First-principles data

rev-vdW-DF2 gives a 2D sheet of C (No. 69) (3-layer stack) an energy of cleavage of 0.38 J/m2.
PBEsol predicts that MgZn₂CdO₄ (No. 6) has a heat of formation of -1.66 eV/atom.
r2SCAN+rVV10 predicts that CaSn₃As₄ (No. 221) has a net magnetic moment μ of 0.00 μB per atom.
r2SCAN+rVV10 predicts that Rb₂HgNiCl₆ (No. 12) has a maximum local magnetic moment of 1.54 μB, a magnetic polarization J of 0.00 T and a ferromagnetic stabilization energy relative to the lowest competing magnetic order of -53 meV per magnetic atom.
r2SCAN predicts that LaRh6Ge4 (P-6m2) has a cell volume per atom of 15.7 Å³ per atom.
PET-OMAD, quasi-harmonic to first order (on a structure that the potential relaxed and DFT didn't) gives Nb₃SnB₄ (No. 187) an orientationally averaged coefficient of linear thermal expansion α at 300 K from a machine-learned interatomic potential of 7.5 10⁻⁶/K, a lattice thermal expansion coefficient (1/a)(da/dT) at 300 K with an ML potential of 6.2 10⁻⁶/K, a linear thermal expansivity parallel to b at T = 300 K (machine-learned force field) of 6.2 10⁻⁶/K and a thermal expansion coefficient along the c axis at 300 K from a machine-learned potential of 10.1 10⁻⁶/K.
r2SCANh predicts that Ra2ZrTiO6 (Pmm2) has a heat of formation of -3.42 eV/atom.
PBE predicts that Ti₂NbCN₂ (No. 139) has a near-Fermi-level density of states (DOS, window half-width ≈ 0.2 eV) of 0.347 states/eV per atom.